DFT results

We ran r²SCAN+rVV10 on the (001) surface of Tl2CdBr2Cl2 (I4/mmm) and found that its surface ionisation energy is 6.77 eV.

We ran PBEsol on the (101̄0) MnBaP₂Se₈ surface (P3̄, trigonal) (15.8 Å slab) and found that its surface ionisation energy is 5.54 eV.